Within r2SCAN with HSE06 band edges, substitutional sulfur on the oxygen site (S_O) in 3R-RhAgO₂ (under the most favorable growth conditions for the defect) is found to have a defect formation energy of the 0 charge state for EF at the valence band edge of 2.16 eV.

Within DFT-HSE06, Ca₁₁As₄Se₅ (P-1) is found to have a computed VBM–CBM gap of 0.99 eV.

Within r2SCAN+U+rVV10 shifted to the HSE06 gap, VTl₂Cl₃F (Immm) is found to have a computed onset–gap separation (E_onset − E_gap) of 1.08 eV, a photon energy at which the direct absorption coefficient reaches 10 μm⁻¹ of 4.95 eV, a direct-transition absorption coefficient α(589 nm) of 0.00 per μm and an ideal solar cell efficiency η (thickness L = 0.5 μm, direct absorption) of 3.7 %.

HfNF (P2₁/m) was studied in DFT-r2SCAN, where its ΔHf equals -2.86 eV atom⁻¹.

Mo₃Ta(111) (P4/nmm) was studied in DFT-r2SCAN, where its workfunction equals 4.37 eV.

Sr2HgO2Cl2 (C2/m) (-0.5% biaxial strain in the (001) plane) was studied in DFT-r2SCAN, where its lowest zone-center optical phonon frequency (negative if imaginary) equals 39.93 cm^-1, its ⟨ε∞⟩ equals 3.334 and its directionally averaged long-wavelength refractive index equals 1.826.

Cr₂W₃V (P4/mmm) was studied in DFT-r2SCAN, where its CIELAB lightness L* equals 80, its CIELAB a* equals -1, its CIE b* equals 0.00 and its metric chroma C*ab equals 1.

Ga₅Rh₄Ni (P4/mmm) was studied in DFT-r2SCAN, where its ΔHf equals -0.64 eV atom⁻¹.